First-principles data

r2SCAN+rVV10 gives CuPt-ordered Ga2SbAs [R3m] a volumetric mass density of 5.48 g/cm³, an E$_{compound}$ − E$_{competing}$ phases of 40 meV atom⁻¹, a cohesive energy E$_c$ of 3.26 eV per atom and an electronic DOS g(E$_F$) of 0.01 per eV per atom. r2SCAN+rVV10 gives LiZrNSe [Pmmn] a volumetric mass density of 4.65 g/cm³ and an E$_{compound}$ − E$_{competing}$ phases of 31 meV atom⁻¹.